Simulation summary

r2SCAN gives NbCo2NiSi5 (P3m1) (+1.5% uniaxial strain along [1-100]) a cell length a of 3.867 Å, a c-axis lattice parameter of 9.488 Å, a D$_{calc}$ of 5.594 g/cm3, an average nearest-neighbor distance of 2.317 Å, a d$_{min}$(Si–first shell) of 2.274 Å and a longest center-to-vertex distance in the Si coordination polyhedron of 2.802 Å.
HSE06 predicts that a substitutionally disordered alloy of CdSe$_{0.75}$S$_{0.25}$ (P6$_{3}$mc) has a calculated E$_{g}$^SOC of 1.61 eV, a calculated bowing constant of the band gap of 0.19 eV and an optical bowing coefficient including spin–orbit interaction of 0.24 eV.
SevenNet-0 (machine-learned potential) predicts that AlNi$_{2}$Pt$_{3}$ (Cmmm) has a volume of 13.8 Å^3/atom.
r2SCAN predicts that VCu$_{2}$BiO$_{6}$ (P-1) has an effective mass of electrons of 5.20 m_0.
HSE06 predicts that InZnLa (P6$_{3}$mc) (remark: doubtful: it includes the strain energy of another functional's geometry) has an E$_{f}$ of -0.60 eV atom⁻¹.
HISS gives a (101)-cut slab of Mn$_{2}$WTa$_{3}$ (approximately 12 Å thick, {310} in cubic notation, with cobalt replacing the outermost manganese) (remark: doubtful: a missing or small moment may come from starting with too little spin, or none) a DOS within ~0.2 eV of E$_{F}$ of 0.512 states/eV per atom.
r2SCAN predicts that Al$_{2}$RhMn (P4/mmm) has a V$_{zz}$ at the Al nucleus of 0.41 ×10²¹ V/m², an asymmetry parameter η of the Al EFG tensor of 0.80, an absolute value of the nuclear quadrupole coupling constant of aluminum of 1.46 MHz and a frequency of the uppermost Al NQR line of 0.398 MHz.
r²SCAN with HSE06 band edges gives antisite Zn on the Ba sublattice in ZnBa$_{2}$Si$_{2}$O$_{7}$ (C2/c) a (0/+1) CTL above the VBM of 1.11 eV, a (0/+1) CTL below the CBM of 4.81 eV, a (−1/0) CTL above the VBM of 4.43 eV, a (−1/0) CTL below the CBM of 1.48 eV, a (−2/−1) CTL above the VBM of 4.74 eV and a (−2/−1) CTL below the CBM of 1.17 eV.